Task: estimate the PBEsol+DMFT result for a (10-10) slab of CoIn6Bi2 (P-62m) (6.9 Å film).
Answer: electronic heat capacity coefficient γ 17.253 mJ/(mol K²)

Q: What does r²SCAN give for Er3Al2 (P4_2/mnm)?
A: The isochoric heat capacity (50 K) is 52.5 J/(mol K), the isochoric heat capacity (100 K) is 88.5 J/(mol K), the isochoric heat capacity (200 K) is 112.5 J/(mol K), the isochoric heat capacity (298 K) is 118.5 J/(mol K), the isochoric heat capacity (600 K) is 123.0 J/(mol K) and the isochoric heat capacity (1000 K) is 124.0 J/(mol K).

Task: estimate the r2SCAN, quasi-harmonic to first order, at constant pressure, with the electrons' part, if any result for ordered Mg0.5Zn0.5O (Pmc2_1).
Answer: heat capacity at constant pressure at 300 K by r2SCAN 38.4 J/(mol K)

Q: What does r²SCAN give for TiNiPtAl (F-43m)?
A: The energy above hull is 7 meV/atom, the cohesive energy is 5.49 eV/atom, the states at Fermi level is 0.79 per eV per atom, the unenhanced Sommerfeld coefficient is 7.44 mJ/(mol K²), the density is 9.81 g/cm³ and the formation energy with spin-orbit coupling is -0.835 eV/atom.

Q: What does r²SCAN give for hP12-tungsten diboride (WB2) (P6_3/mmc)?
A: The vibrational entropy (50 K) is 1.8 J/(mol K), the vibrational entropy (100 K) is 9.6 J/(mol K), the vibrational entropy (200 K) is 27.0 J/(mol K), the vibrational entropy (298 K) is 43.5 J/(mol K), the vibrational entropy (600 K) is 84.0 J/(mol K) and the vibrational entropy (1000 K) is 119.1 J/(mol K).

Task: estimate the PBEsol+DMFT result for Ta2Mo5Co (Pmmm).
Answer: electronic heat capacity coefficient γ 48.112 mJ/(mol K²)

In the lab, CsBr (Pm-3m) shows a standard entropy of 113.05 J/(mol K) (298 K).
Task: estimate the PET-OMAD-S (machine-learned potential) result for cesium bromide (CsBr) (R3m).
Answer: entropy at 298.15 K 116.50 J/(mol K)

Q: What does r²SCAN give for AgAu8Ge2 (C2/m)?
A: The energy above hull is 96 meV/atom, the cohesive energy is 3.38 eV/atom, the states at Fermi level is 0.30 per eV per atom, the unenhanced Sommerfeld coefficient is 7.8 mJ/(mol K²), the density is 15.12 g/cm³ and the formation energy with spin-orbit coupling is 0.074 eV/atom.

Q: What does r²SCAN give for YHfCu (I4/mmm)?
A: The energy above hull is 67 meV/atom, the cohesive energy is 4.89 eV/atom, the states at Fermi level is 0.38 per eV per atom, the unenhanced Sommerfeld coefficient is 2.67 mJ/(mol K²), the density is 8.26 g/cm³ and the formation energy with spin-orbit coupling is -0.096 eV/atom.

Task: estimate the PET-MAD, harmonic, at constant volume, on a structure that the potential relaxed and DFT didn't result for HfSi6 (Cmcm).
Answer: harmonic heat capacity at 298 K by a learned potential 144.2 J/(mol K)

Q: What does r²SCAN give for NbAl (Cmmm)?
A: The lowest optical phonon at the zone centre (negative if imaginary) is 186.5 cm⁻¹, the mean linear thermal expansion coefficient at 300 K is 7.419 10⁻⁶/K, the mean Grüneisen parameter at 300 K is 1.513, the heat capacity at constant pressure at 300 K is 45.92 J/(mol K) and the entropy at 298.15 K is 51.90 J/(mol K).

Task: estimate the r²SCAN result for AcMnCuH6 (P-6m2).
Answer: energy above hull 10 meV/atom, cohesive energy 3.07 eV/atom, states at Fermi level 0.07 per eV per atom, unenhanced Sommerfeld coefficient 1.62 mJ/(mol K²), density 6.71 g/cm³ and formation energy with spin-orbit coupling -0.328 eV/atom

Q: What does PBEsol+DMFT give for PtAu2Ni4 (Cmmm)?
A: The electronic heat capacity coefficient γ is 65.170 mJ/(mol K²).

Q: What does r²SCAN give for YPtCuSi2 (I-4m2)?
A: The energy above hull is 8 meV/atom, the cohesive energy is 5.51 eV/atom, the states at Fermi level is 0.31 per eV per atom, the unenhanced Sommerfeld coefficient is 3.70 mJ/(mol K²), the density is 8.20 g/cm³ and the formation energy with spin-orbit coupling is -0.897 eV/atom.

Q: What does r²SCAN give for HfV4W (F-43m)?
A: The energy above hull is 26 meV/atom, the cohesive energy is 5.53 eV/atom, the states at Fermi level is 1.70 per eV per atom, the unenhanced Sommerfeld coefficient is 24.00 mJ/(mol K²), the density is 10.45 g/cm³ and the formation energy with spin-orbit coupling is -0.027 eV/atom.

Q: What does r2SCAN+rVV10 give for amorphous Ge–Te–S (40 at.% Ge, 53 at.% Te and 7 at.% S) (remark: a learned potential made the glass)?
A: The vibrational entropy at 300 K is 5.39 k_B per atom and the zero-point energy is 22.4 meV/atom.

Task: estimate the r²SCAN result for Sc5Pt (C2/m).
Answer: energy above hull 85 meV/atom, cohesive energy 4.74 eV/atom, states at Fermi level 0.80 per eV per atom, unenhanced Sommerfeld coefficient 11.34 mJ/(mol K²), density 5.17 g/cm³ and formation energy with spin-orbit coupling -0.434 eV/atom

Task: estimate the PBEsol+DMFT result for Sc2TiN3 (Immm).
Answer: electronic heat capacity coefficient γ 3.528 mJ/(mol K²)

In experiments on MnNbO4 (rutile, P42/mnm), the density is 5.02 g/cm³ (293 K, pycnometry).
Q: What does r2SCAN+U give for MnNbO4 (I-4m2)?
A: The energy above hull is 72 meV/atom, the states at Fermi level is 0.03 per eV per atom, the unenhanced Sommerfeld coefficient is 0.36 mJ/(mol K²) and the density is 4.75 g/cm³.

Q: What does r2SCAN+U give for magnesium manganite (MgMn2O4) (Imma)?
A: The vibrational entropy (50 K) is 3.5 J/(mol K), the vibrational entropy (100 K) is 18.2 J/(mol K), the vibrational entropy (200 K) is 63.7 J/(mol K), the vibrational entropy (298 K) is 108.5 J/(mol K), the vibrational entropy (600 K) is 212.1 J/(mol K) and the vibrational entropy (1000 K) is 296.8 J/(mol K).

Task: estimate the r²SCAN result for CaPdP (P-6m2).
Answer: energy above hull 11 meV/atom, cohesive energy 4.31 eV/atom, states at Fermi level 0.42 per eV per atom, unenhanced Sommerfeld coefficient 3.00 mJ/(mol K²) and density 4.95 g/cm³

Q: What does r²SCAN give for Ti5Si (P-62m)?
A: The energy above hull is 103 meV/atom, the cohesive energy is 4.94 eV/atom, the states at Fermi level is 1.04 per eV per atom, the unenhanced Sommerfeld coefficient is 14.70 mJ/(mol K²) and the density is 4.58 g/cm³.

Task: estimate the r²SCAN result for Zr2Ni3Zn9 (C2/c).
Answer: energy above hull 32 meV/atom, cohesive energy 3.03 eV/atom, states at Fermi level 0.40 per eV per atom, unenhanced Sommerfeld coefficient 13.3 mJ/(mol K²) and density 7.87 g/cm³

Task: estimate the PET-OMAD-S (machine-learned potential) result for Ca3InPd4 (Im-3m).
Answer: mean linear thermal expansion coefficient at 300 K 20.41 10⁻⁶/K, mean Grüneisen parameter at 300 K 2.218, heat capacity at constant pressure at 300 K 200.32 J/(mol K) and entropy at 298.15 K 332.96 J/(mol K)

Q: What does r²SCAN give for La2FeNi3As4 (P-4m2)?
A: The cohesive energy is 4.66 eV/atom, the states at Fermi level is 0.53 per eV per atom, the unenhanced Sommerfeld coefficient is 12.6 mJ/(mol K²) and the density is 7.77 g/cm³.

Q: What does r²SCAN give for Gd3N2S (P-3m1)?
A: The energy above hull is 0.0 meV/atom, the cohesive energy is 6.05 eV/atom, the states at Fermi level is 0.19 per eV per atom, the unenhanced Sommerfeld coefficient is 2.76 mJ/(mol K²) and the density is 8.47 g/cm³.

Q: What does r2SCAN, quasi-harmonic to first order, at constant pressure, with the electrons' part, if any give for Li6V2O7 (P-1)?
A: The heat capacity at constant pressure at 300 K by r2SCAN is 279 J/(mol K).

Task: estimate the r2SCAN, quasi-harmonic to first order, at constant pressure, with the electrons' part, if any result for delafossite copper scandium oxide (CuScO2) (R-3m).
Answer: heat capacity at constant pressure at 300 K by r2SCAN 78.8 J/(mol K)

Q: What does r²SCAN give for Ag4AuZn3 (Pmm2)?
A: The energy above hull is 41 meV/atom, the cohesive energy is 2.47 eV/atom, the states at Fermi level is 0.25 per eV per atom, the unenhanced Sommerfeld coefficient is 4.72 mJ/(mol K²), the density is 10.58 g/cm³ and the formation energy with spin-orbit coupling is -0.054 eV/atom.

Q: What does r²SCAN give for ScHf5Ir6 (Immm)?
A: The energy above hull is 72 meV/atom, the cohesive energy is 7.54 eV/atom, the states at Fermi level is 0.67 per eV per atom, the unenhanced Sommerfeld coefficient is 18.8 mJ/(mol K²), the density is 16.8 g/cm³ and the formation energy with spin-orbit coupling is -0.993 eV/atom.

Q: What does r²SCAN give for HfCoP (Pnma)?
A: The isochoric heat capacity (50 K) is 12.3 J/(mol K), the isochoric heat capacity (100 K) is 35.4 J/(mol K), the isochoric heat capacity (200 K) is 58.2 J/(mol K), the isochoric heat capacity (298 K) is 66.3 J/(mol K), the isochoric heat capacity (600 K) is 72.6 J/(mol K) and the isochoric heat capacity (1000 K) is 74.1 J/(mol K).

Task: estimate the r²SCAN result for Sr2Ni3CuGe2 (P3m1).
Answer: energy above hull 32 meV/atom, cohesive energy 4.04 eV/atom, states at Fermi level 0.49 per eV per atom, unenhanced Sommerfeld coefficient 9.28 mJ/(mol K²) and density 6.02 g/cm³